Within PBEsol + spin-orbit coupling, cubic Co$_{2}$PdTe$_{4}$ (Fd-3m) is found to have a highest phonon energy ħω_max of 32 meV.

Within r2SCAN meta-GGA, cubic FeIrMnSi (F-43m) is found to have an avg. Bader vol. (Mn) of 9.2 Å³, an avg. Bader vol. (Fe) of 10.8 Å³, an avg. Bader vol. (Ir) of 18.7 Å³ and an avg. Bader vol. (Si) of 10.6 Å³.

Within r2SCAN meta-GGA, Zr4GaC2Sb (P-6m2) is found to have a principal component of the electric field gradient at the antimony site of -24.4 ×10²¹ V/m², an antimony electric field gradient (EFG) asymmetry parameter of 0.00, a Sb quadrupolar coupling constant C$_{Q}$ (absolute value) of 320 MHz and a highest-frequency Sb NQR line of 96.1 MHz.

Within HSE06 + spin-orbit coupling, the Ge0.5Si0.5/Ge0.8125Si0.1875 heterojunction, coherently strained to (001)-oriented Ge0.5Si0.5 is found to have a ΔE$_{c}$ (Ge0.8125Si0.1875 relative to Ge0.5Si0.5) of 0.173 eV, a ΔE$_{v}$ (Ge0.5Si0.5 relative to Ge0.8125Si0.1875) of -0.328 eV, a calculated band gap of Ge0.5Si0.5 of 0.968 eV and a calculated band gap of Ge0.8125Si0.1875 of 0.812 eV.

orthorhombic Mg$_{3}$PtZn (Pmmn) was studied in r2SCAN meta-GGA, where its 5d-projected local density of states at the Fermi level per eV per platinum atom equals 0.18 and its 3d-projected local density of states at the Fermi level per eV per zinc atom equals 0.008.

Within r²SCAN+U, orthorhombic CrSbO$_{4}$ (chromium antimonate) (Cmmm) is found to have an elastic stiffness constant C$_{11}$ of 525 GPa, an elastic stiffness constant C$_{12}$ of 16.1 GPa, an elastic stiffness constant C$_{13}$ of 155 GPa, an elastic stiffness constant C$_{22}$ of 409 GPa, an elastic stiffness constant C$_{23}$ of 139 GPa and an elastic stiffness constant C$_{33}$ of 485 GPa.

hexagonal Nb$_{2}$Se$_{3}$ (P6$_{3}$/mmc) was studied in r²SCAN+rVV10, where its formation energy per atom equals -0.91 eV per atom.

hexagonal CuHfSn (P-62m) was studied in GGA-PBEsol (remark: doubtful: the k-mesh, or the interpolation on it, may be too coarse), where its density of states within about 0.2 eV of the Fermi energy equals 0.480 states/eV per atom.